DFT results

compound  space group  system  theory  remark  result  experimental value
AlLiSi  F-43m, cubic  -  r2SCAN meta-GGA  -  phonon cut-off frequency ν_max 428 cm^-1; highest Γ-point LO phonon wavenumber 420 cm^-1; phonon band centre 296 cm^-1; Θ_D from the first moment of the phonon DOS 568 K; largest gap in the phonon spectrum 21 cm^-1; zero-point energy 55.0 meV/atom  -
La20Al20O60 glass  -  F at the O position  HSE06 hybrid DFT  this method failed its lab check; a learned potential made the glass; the carrier often lies away from the defect  standard deviation of the (+1/0) charge transition level above the VBM across sites 0.12 eV; standard deviation of the (0/-1) charge transition level above the VBM across sites 0.32 eV; standard deviation of the (+1/-1) charge transition level above the VBM across sites 0.19 eV  -
half-Heusler RuNbSb  F-43m, cubic  -  r2SCAN meta-GGA  -  average on-site force constant of Nb 208 N/m; average on-site force constant of Ru 249 N/m; average on-site force constant of Sb 206 N/m  -
ZnCaBr4  Cmcm, orthorhombic  -  HSE06 hybrid DFT  -  theoretical E_g^dir 4.61 eV; theoretical band gap in the presence of spin-orbit coupling 4.53 eV  -
MgCu2SiSe4  Pmn21, orthorhombic  -  r2SCAN meta-GGA  -  Mg rms vibrational amplitude per axis at 0 K 6.2 pm; Mg rms vibrational amplitude per axis at room temperature 12.2 pm; Si rms vibrational amplitude per axis at 0 K 4.8 pm; Si rms vibrational amplitude per axis at room temperature 9.1 pm; Cu rms vibrational amplitude per axis at 0 K 5.4 pm; Cu rms vibrational amplitude per axis at room temperature 13.2 pm  -
PdSeS  P3m1, trigonal  2D sheet, 1 ML  HSE06+BSE  -  E_b (lowest direct exciton) 0.390 eV; lowest bright exciton energy 1.306 eV  -
gamma-boron  -  temperature: 300 K  r2SCAN meta-GGA  -  median v_g (heat carriers, highest-κ direction) 9.2 km s⁻¹; median lifetime of phonons carrying heat along the best-conducting direction 32 ps  -
LiSrAlF6  P-31c  -  HSE06+D3  -  elastic constant C33 107 GPa; elastic constant C44 47.3 GPa; elastic constant C66 33.7 GPa  -
AlIr4Co3  P4/mmm, tetragonal  -  r2SCAN meta-GGA  -  mass density 15.59 g/cm^3; energy relative to the most stable decomposition products 101 meV/atom; cohesion energy 5.94 eV/atom; N(E_F) 0.65 per eV per atom  -
HgS  P42/mnm  -  sX-LDA  -  theoretical band gap 0.33 eV  HgS (hexagonal, P3121): band gap = 2.0 eV (300 K)
Mn2CrB4  Immm, orthorhombic  -  r²SCAN+SOC  -  orbital moment per Cr atom (M ∥ a) -0.012 μ_B; μ_orb of Cr (spins ∥ b) -0.012 μ_B  -
AuCu3Pd2  P4/mmm, tetragonal  -  r2SCAN meta-GGA  -  CIE 1976 lightness 83; CIELAB a* 1; color parameter b* 6; metric chroma C*_ab 6  -
In2BaO4  P21/m, monoclinic  valence-band holes  HSE06+SOC  -  Seebeck coefficient (1e+19 cm⁻³ doping, 600 K) 629 μV K⁻¹; Seebeck coefficient (1e+20 cm⁻³ doping, 600 K) 431 μV K⁻¹; Seebeck coefficient (1e+21 cm⁻³ doping, 600 K) 238 μV K⁻¹  -
RhNi2Se4  P-1, triclinic  -  r2SCAN meta-GGA  -  principal EFG component V_zz at the Ni site -5.43 ×10²¹ V/m²; EFG asymmetry parameter η at the Ni site 0.62; unsigned quadrupole coupling constant (QCC) of Ni 21.3 MHz; max. NQR freq. (Ni) 11.3 MHz; principal EFG component V_zz at the Rh site -2.73 ×10²¹ V/m²; EFG asymmetry parameter η at the Rh site 0.35  -
ZrHfCa2O6  P21/c, monoclinic  Ca on the Zr site, at the chemical potential limit most favorable to the defect  r²SCAN with HSE06 band edges  further charges may be stable  E_f(q = 0, E_F = E_VBM) 4.47 eV; E_f(q = -1, E_F = E_VBM) 4.83 eV; E_f(q = -2, E_F = E_VBM) 6.19 eV  -
La3Au4Sn2  C2/m  -  r2SCAN meta-GGA  -  rigidity modulus 33.8 GPa; Young's modulus of elasticity 88.6 GPa; Poisson ratio (ν) 0.31; mass density 10.4 g/cm^3; bulk modulus −V(∂P/∂V) 71.7 GPa; A^U 0.40  -